DFT results

At the r²SCAN level, BNi6P2 in P-62m, no. 189 shows a g(E_F) of 0.22 per eV per atom.

At the r²SCAN level, SrCa2SnO in P4/mmm shows a g(E_F) of 0.005 per eV per atom.

At the r²SCAN level, Al4HfNi2Zn in I4/mmm, no. 139 shows a g(E_F) of 0.38 per eV per atom.

At the r²SCAN level, In7Sb in Fm-3m, no. 225 shows a g(E_F) of 0.41 per eV per atom.

According to r²SCAN, Rh2ZrSn in Pmmn has a g(E_F) of 0.50 per eV per atom.

According to r²SCAN, BaGeIn2Mg in Imm2, no. 44 has a g(E_F) of 0.27 per eV per atom.

At the r²SCAN level, P2PtSr2 in C2/m, no. 12 shows a g(E_F) of 0.28 per eV per atom.

According to r²SCAN, AsCu5Pd6 in Immm, no. 71 has a g(E_F) of 0.29 per eV per atom.

According to r²SCAN, AuCaSiZn2 in I4mm, no. 107 has a g(E_F) of 0.28 per eV per atom.

According to r²SCAN, Ca2Ga3Ir4Zn in P-4m2, no. 115 has a g(E_F) of 0.36 per eV per atom.

At the r²SCAN level, La3Rh2Ge7 in Cmmm shows a g(E_F) of 0.50 per eV per atom.

At the r²SCAN level, Rb2BaBi2O7 in I4/mmm shows a g(E_F) of 0.19 per eV per atom.